First-principles data

Calculations on La$_8$As$_3$TeSe$_4$ (R-3m) with r²SCAN+rVV10 yield a Re ε$_r$ at 633 nm wavelength of 4.0 and an absorptive part ε$_2$ of the complex permittivity for 633 nm light of 1.5.
Calculations on Ti3Ni4Al2 (P-3m1) with r2SCAN yield a Re ε$_r$ at 633 nm wavelength of 7.8 and an absorptive part ε$_2$ of the complex permittivity for 633 nm light of 17.
Calculations on Ca$_5$AuZn$_2$ intermetallic (I4/mcm) with r2SCAN yield a Re ε$_r$ at 633 nm wavelength of -10 and an absorptive part ε$_2$ of the complex permittivity for 633 nm light of 9.6.
With r2SCAN, we obtain for Li$_2$AuSn intermetallic (F-43m) a Re ε$_r$ at 633 nm wavelength of -5.2 and an absorptive part ε$_2$ of the complex permittivity for 633 nm light of 1.9.
With r2SCAN, we obtain for Pt9AgZn2 (P4/mmm) a Re ε$_r$ at 633 nm wavelength of -16 and an absorptive part ε$_2$ of the complex permittivity for 633 nm light of 22.
With r2SCAN, we obtain for SrCuZn$_2$ intermetallic (R3m) a Re ε$_r$ at 633 nm wavelength of -8.5 and an absorptive part ε$_2$ of the complex permittivity for 633 nm light of 8.7.
Calculations on LaRuAsN (P4/nmm) with r2SCAN yield a Re ε$_r$ at 633 nm wavelength of 12 and an absorptive part ε$_2$ of the complex permittivity for 633 nm light of 7.6.
Calculations on Ba$_2$Pd$_3$ intermetallic (Cmce) with r2SCAN yield a Re ε$_r$ at 633 nm wavelength of 6.3 and an absorptive part ε$_2$ of the complex permittivity for 633 nm light of 13.
With r2SCAN, we obtain for the barium zirconium oxide Ba$_3$Zr$_2$O$_6$ (I4/mmm) a Re ε$_r$ at 633 nm wavelength of 3.5 and an absorptive part ε$_2$ of the complex permittivity for 633 nm light of 1.2.
With r²SCAN+rVV10, we obtain for Au$_4$Sb$_2$Te$_3$ (C2/m) a Re ε$_r$ at 633 nm wavelength of -27 and an absorptive part ε$_2$ of the complex permittivity for 633 nm light of 22.
Calculations on the yttrium hafnium aluminum nitride Y$_2$HfAlN (P4/mmm) with r2SCAN yield a Re ε$_r$ at 633 nm wavelength of 5.5 and an absorptive part ε$_2$ of the complex permittivity for 633 nm light of 25.
With r2SCAN, we obtain for ThPd2Ge2 (I4/mmm) a Re ε$_r$ at 633 nm wavelength of 2.1 and an absorptive part ε$_2$ of the complex permittivity for 633 nm light of 17.
With r2SCAN, we obtain for Pd3PtCu2 (Cmmm) a Re ε$_r$ at 633 nm wavelength of -16 and an absorptive part ε$_2$ of the complex permittivity for 633 nm light of 19.
Calculations on MgNiPt$_2$ intermetallic (P4/mmm) with r2SCAN yield a Re ε$_r$ at 633 nm wavelength of -11 and an absorptive part ε$_2$ of the complex permittivity for 633 nm light of 21.
Calculations on LaCuZn$_2$Ga intermetallic (Imm2) with r2SCAN yield a Re ε$_r$ at 633 nm wavelength of -5.9 and an absorptive part ε$_2$ of the complex permittivity for 633 nm light of 17.
With r2SCAN, we obtain for Sr3Au4Ge4 (Immm) a Re ε$_r$ at 633 nm wavelength of 0.71 and an absorptive part ε$_2$ of the complex permittivity for 633 nm light of 10.